When MgZn2In2Se6 (P1) (+2% biaxial strain in the (100) plane) is calculated with r²SCAN, the frequency of the lowest Γ-point optical mode (negative values denote imaginary frequencies) is 47.20 1/cm.
We ran PBEsol on Hg3ZnS4 (Amm2) and found that its frequency of the lowest Γ-point optical mode (negative values denote imaginary frequencies) is 19.86 1/cm.